| Compound | Space group | System | Method | Remark | Result |
|---|---|---|---|---|---|
| Ba3W2O9 | R-3m | n-type conduction | r2SCAN+SOC | - | Seebeck coefficient S at T = 900 K and doping concentration 1e+18 cm⁻³ -700 μV K⁻¹; Seebeck coefficient S at T = 900 K and doping concentration 1e+19 cm⁻³ -502 μV K⁻¹; Seebeck coefficient S at T = 900 K and doping concentration 1e+20 cm⁻³ -309 μV K⁻¹; Seebeck coefficient S at T = 900 K and doping concentration 1e+21 cm⁻³ -148 μV K⁻¹ |
| HfGeTe4 | Cmc2_1 | valence-band holes | HSE06+SOC | - | Seebeck coefficient S at T = 900 K and doping concentration 1e+18 cm⁻³ 162 μV K⁻¹; Seebeck coefficient S at T = 900 K and doping concentration 1e+19 cm⁻³ 341 μV K⁻¹; Seebeck coefficient S at T = 900 K and doping concentration 1e+20 cm⁻³ 189 μV K⁻¹; Seebeck coefficient S at T = 900 K and doping concentration 1e+21 cm⁻³ 78 μV K⁻¹ |
| LaRhC2 | P4_1 | valence-band holes | HSE06+SOC | - | Seebeck coefficient S at T = 900 K and doping concentration 1e+18 cm⁻³ 44 μV K⁻¹; Seebeck coefficient S at T = 900 K and doping concentration 1e+19 cm⁻³ 55 μV K⁻¹; Seebeck coefficient S at T = 900 K and doping concentration 1e+20 cm⁻³ 140 μV K⁻¹; Seebeck coefficient S at T = 900 K and doping concentration 1e+21 cm⁻³ 95 μV K⁻¹ |
| HoBi2O4Br | P4/mmm | electrons | HSE | - | Seebeck coefficient S at T = 900 K and doping concentration 1e+18 cm⁻³ -473 μV K⁻¹; Seebeck coefficient S at T = 900 K and doping concentration 1e+19 cm⁻³ -278 μV K⁻¹; Seebeck coefficient S at T = 900 K and doping concentration 1e+20 cm⁻³ -112 μV K⁻¹ |
| MgCd2Se3 | Imm2 | valence-band holes | r2SCAN+SOC | - | Seebeck coefficient S at T = 900 K and doping concentration 1e+18 cm⁻³ 712 μV K⁻¹; Seebeck coefficient S at T = 900 K and doping concentration 1e+19 cm⁻³ 515 μV K⁻¹; Seebeck coefficient S at T = 900 K and doping concentration 1e+20 cm⁻³ 320 μV K⁻¹; Seebeck coefficient S at T = 900 K and doping concentration 1e+21 cm⁻³ 150 μV K⁻¹ |
| AlGeTe3 | P-31m | n-type conduction | r2SCAN+SOC | The undoped crystal's own electrons and holes change the coefficient by 10 μV/K or more up to 10¹⁸ per cm³ at 900 K, and the second set's often at heavier doping and lower temperature too. Those values hang on the gap, and on giving electrons and holes the same relaxation time. r2SCAN usually makes a gap too narrow. HSE06 gives these bands a gap of 1.39 eV | Seebeck coefficient S at T = 900 K and doping concentration 1e+18 cm⁻³ -698 μV K⁻¹; Seebeck coefficient S at T = 900 K and doping concentration 1e+19 cm⁻³ -521 μV K⁻¹; Seebeck coefficient S at T = 900 K and doping concentration 1e+20 cm⁻³ -326 μV K⁻¹; Seebeck coefficient S at T = 900 K and doping concentration 1e+21 cm⁻³ -145 μV K⁻¹ |
| Si7C | P-43m | valence-band holes | r2SCAN+SOC | The undoped crystal's own electrons and holes change the coefficient by 10 μV/K or more up to 10²⁰ per cm³ at 300 K, up to 10²⁰ at 600 K and up to 10²⁰ at 900 K, and the second set's often at heavier doping and lower temperature too. Those values hang on the overlap, and on giving electrons and holes the same relaxation time. r2SCAN can close a real gap. HSE06 gives these bands a gap of 0.20 eV | Seebeck coefficient S at T = 900 K and doping concentration 1e+18 cm⁻³ 54 μV K⁻¹; Seebeck coefficient S at T = 900 K and doping concentration 1e+19 cm⁻³ 60 μV K⁻¹; Seebeck coefficient S at T = 900 K and doping concentration 1e+20 cm⁻³ 102 μV K⁻¹; Seebeck coefficient S at T = 900 K and doping concentration 1e+21 cm⁻³ 110 μV K⁻¹ |
| In8As7P | F-43m | n-type conduction | HSE06+SOC | - | Seebeck coefficient S at T = 900 K and doping concentration 1e+18 cm⁻³ -214 μV K⁻¹; Seebeck coefficient S at T = 900 K and doping concentration 1e+19 cm⁻³ -103 μV K⁻¹ |